{"compound": "LiPt6Zn", "space_group": "P4/mmm, tetragonal", "method": "PET-OMAD-S (machine-learned potential)", "cell volume V [Å³]": 113.9, "number of formula units Z": 1}
{"compound": "ZrNb3O6", "space_group": "R-3, rhombohedral", "method": "PBEsol", "unit-cell volume (hexagonal axes) [Å³]": 828.8, "number of atoms in the cell": 60}